First-principles data

AlRbSe2 in Fddd, at 300 K
functional: r²SCAN+rVV10
median phonon group velocity (heat-carrying modes, minimum-κ direction): 1.1 km s⁻¹
median lifetime of heat-carrying phonons along the direction of lowest thermal conductivity: 6.8 ps

AlCuNiY in R3m
functional: DFT-r2SCAN
abs. cross section per particle volume (small sphere in water, 400–700 nm): 26 μm²/μm³
abs. cross section per particle volume (small sphere in water, 700–1350 nm): 6.2 μm²/μm³

C6Pb2Zr7 in P-3m1
functional: DFT-r2SCAN
net spin moment: 0.00 μB per atom

MoSi2-type Ti2Pd in I4/mmm, (103) surface, ending in Ti2Pd over Ti2Pd
functional: DFT-r2SCAN
work function Φ: 4.18 eV

Na2NiSi11 in P4_2/mmc, no spin
functional: DFT-HSE06
ρ_calc: 2.60 g/cm³

CaCr3(BO3)4 in R32
functional: r²SCAN+U
shear modulus G: 80.2 GPa
modulus of elasticity: 210 GPa
lateral contraction ratio ν: 0.31
ρ_calc: 3.73 g/cm³
incompressibility K: 171 GPa
universal elastic anisotropy index: 1.3

GaSc2Si in Amm2
functional: DFT-r2SCAN
bulk resistivity times mean free path along the axis where the product is largest: 41.4 ×10⁻¹⁶ Ω m²

Cl9Cs5Nb2S4 in Immm, S vacancy (V_S)
functional: DD-RSH-CAM
transition level ε(0/-1) measured from the VBM: 2.94 eV
transition level ε(0/-1) measured down from the CBM: 1.21 eV

CaSnN2 in R-3m
functional: DFT-r2SCAN
shear modulus G: 103 GPa
modulus of elasticity: 255 GPa
lateral contraction ratio ν: 0.23
ρ_calc: 5.94 g/cm³
incompressibility K: 158 GPa
universal elastic anisotropy index: 0.20

BiCoSe2 in R-3m
functional: DFT-r2SCAN
remark: metallic, and in good metals electrons carry most of the heat
K/G: 3.08
compressional wave velocity: 3.76 km s⁻¹
shear wave velocity: 1.79 km s⁻¹
mean sound speed: 2.01 km s⁻¹
Debye temperature T_D: 212 K
glass limit of κ_lat: 0.51 W/m·K

CoF12O4S2Sb2 in P-1
functional: r²SCAN+U+rVV10
net spin moment: 0.14 μB per atom

O4SnZr in Cmmm
functional: DFT-HSE06
calculated bandgap: 3.89 eV

ZrO2–crystalline Pd interface, with 7 interfacial O atoms per nm²
functional: r²SCAN with HSE06 band edges
remark: a learned potential made the glass; doubtful
p-type barrier height: 1.858 eV

GeNi3Ta2 in P6_3/mmc
functional: DFT-r2SCAN
germanium 4p occupation number per atom: 3.2
Ge 4p-band center vs. E_F (occupied states): -4.59 eV

As2O8SnSr in P-3
functional: DFT-r2SCAN
main component V_zz of the EFG tensor at Sr: 1.69 ×10²¹ V/m²
η_Q(Sr): 0.00
magnitude of C_Q(Sr): 12.5 MHz
highest nuclear quadrupole resonance frequency of strontium: 2.08 MHz
main component V_zz of the EFG tensor at Sn: -4.75 ×10²¹ V/m²
η_Q(Sn): 0.00

Li4P2Sr in R-3m
functional: r²SCAN with spin–orbit coupling
band gap E_g including spin-orbit coupling (r2SCAN): 1.37 eV

Cu2GaPt in P4/mmm
functional: DFT-r2SCAN
elastic stiffness constant C11: 228 GPa
elastic stiffness constant C12: 177 GPa
elastic stiffness constant C13: 148 GPa
elastic stiffness constant C33: 217 GPa
elastic stiffness constant C44: 63.7 GPa
elastic stiffness constant C66: 78.2 GPa

AlB2-type scandium diboride, -1.6% biaxial strain in the (0001) plane
functional: PET-OMat-S (machine-learned potential)
total energy per atom referenced to zero strain: 8.307 meV atom⁻¹
avg. in-plane stress (+ = tension): -7.959 GPa

IrRhScY in F-43m
functional: DFT-r2SCAN
ħω_p (intraband, unscreened): 3.96 eV
lowest bulk plasmon energy: 12.39 eV
plasmonic quality factor −ε_1/ε_2 at 633 nm: 0.80
solar energy absorption of an opaque layer: 38 %
fraction of daylight transmitted by a 10-nm-thick film: 46 %
absorptive part ε_2 of the interband dielectric function averaged from 800 to 2500 nm: 52

Ir3Sc2Si in R-3m
functional: DFT-r2SCAN
V/N: 15.9 Å³/atom

Pt4Ru5 in I4/mmm
functional: DFT-r2SCAN
smallest ruthenium–ruthenium separation d_min: 2.63 angstrom
shortest Ru–Pt bond length: 2.66 angstrom

Zr2Ir2Ga in C2/c
functional: DFT-r2SCAN
abs. cross section per particle volume (small sphere in water, 400–700 nm): 12 μm²/μm³
abs. cross section per particle volume (small sphere in water, 700–1350 nm): 4.9 μm²/μm³

Na6MnSe4 in P63mc
functional: r²SCAN+rVV10
asymptotic Curie temperature: -11 K

Ti6Rh5Ga in Immm
functional: DFT-r2SCAN
density of states at the Fermi energy: 0.85 per eV per atom